DFT results

Q: What does PBEsol give for Al2Cu4MnMg (space group P4/mmm) (remark: not the ground state)?
A: The magnetic moment per formula unit is 0.00 μB.